Simulation summary

Q: What does PBEsol give for IrAsTe [Pmn2₁]?
A: The frequency of the lowest Γ-point optical mode (negative values denote imaginary frequencies) is 95.42 cm-1, the mean coefficient of linear thermal expansion at T = 300 K is 6.111 ppm/K, the mean Gruneisen parameter ⟨γ⟩ (300 K) is 1.420, the heat capacity at 300 K under constant pressure is 70.74 J/(mol K) and the third-law entropy at 298.15 K is 94.80 J/(mol K).

Task: estimate the PET-OMAD-S (machine-learned potential) result for ordered GaP₀.₄As₀.₆ [I4̄m2].
Answer: frequency of the lowest Γ-point optical mode (negative values denote imaginary frequencies) 59.85 cm-1, mean coefficient of linear thermal expansion at T = 300 K 4.873 ppm/K, mean Gruneisen parameter ⟨γ⟩ (300 K) 0.576, heat capacity at 300 K under constant pressure 45.74 J/(mol K) and third-law entropy at 298.15 K 63.76 J/(mol K)

Q: What does PBEsol give for magnesium selenide (MgSe) [R3m]?
A: The frequency of the lowest Γ-point optical mode (negative values denote imaginary frequencies) is 47.46 cm-1, the mean coefficient of linear thermal expansion at T = 300 K is 5.114 ppm/K, the mean Gruneisen parameter ⟨γ⟩ (300 K) is 0.504, the heat capacity at 300 K under constant pressure is 46.10 J/(mol K) and the third-law entropy at 298.15 K is 65.76 J/(mol K).
Measurements on MgSe (phase not stated) find a standard entropy of 62.8 J/(mol K) (298 K). Measurements on MgSe (rock salt, Fm-3m) find a heat capacity of 47.98 J/(mol K) (298 K).

Q: What does r2SCAN give for ScPd2Cu [P4/mmm]?
A: The frequency of the lowest Γ-point optical mode (negative values denote imaginary frequencies) is 139.0 cm-1, the mean coefficient of linear thermal expansion at T = 300 K is 12.18 ppm/K, the mean Gruneisen parameter ⟨γ⟩ (300 K) is 2.091, the heat capacity at 300 K under constant pressure is 97.36 J/(mol K) and the third-law entropy at 298.15 K is 134.00 J/(mol K).

Task: estimate the PET-OMAD-S (machine-learned potential) result for copper germanium telluride (Cu2GeTe3) [Imm2].
Answer: frequency of the lowest Γ-point optical mode (negative values denote imaginary frequencies) 42.84 cm-1, mean coefficient of linear thermal expansion at T = 300 K 8.604 ppm/K, mean Gruneisen parameter ⟨γ⟩ (300 K) 0.943, heat capacity at 300 K under constant pressure 145.14 J/(mol K) and third-law entropy at 298.15 K 251.64 J/(mol K)
Measurements on Cu2GeTe3 (phase not stated) find a standard entropy of 236 J/(mol K) (298 K, EMF).

Task: estimate the r2SCAN result for InAl₂As₃ [I4̄m2].
Answer: frequency of the lowest Γ-point optical mode (negative values denote imaginary frequencies) 68.37 cm-1, mean coefficient of linear thermal expansion at T = 300 K 4.743 ppm/K, mean Gruneisen parameter ⟨γ⟩ (300 K) 0.650, heat capacity at 300 K under constant pressure 136.02 J/(mol K) and third-law entropy at 298.15 K 182.34 J/(mol K)

Task: estimate the PBEsol result for MgBeSe₂ [I4̄2d].
Answer: frequency of the lowest Γ-point optical mode (negative values denote imaginary frequencies) 90.12 cm-1, mean electronic dielectric constant ε∞ 5.526, mean coefficient of linear thermal expansion at T = 300 K 5.854 ppm/K, mean Gruneisen parameter ⟨γ⟩ (300 K) 0.630, heat capacity at 300 K under constant pressure 86.56 J/(mol K) and third-law entropy at 298.15 K 111.16 J/(mol K)

Q: What does PET-OMAD-S (machine-learned potential) give for tungsten tetraboride (WB4) [P6₃/mmc]?
A: The frequency of the lowest Γ-point optical mode (negative values denote imaginary frequencies) is 86.72 cm-1, the mean coefficient of linear thermal expansion at T = 300 K is 5.569 ppm/K, the mean Gruneisen parameter ⟨γ⟩ (300 K) is 1.416, the heat capacity at 300 K under constant pressure is 75.80 J/(mol K) and the third-law entropy at 298.15 K is 59.15 J/(mol K).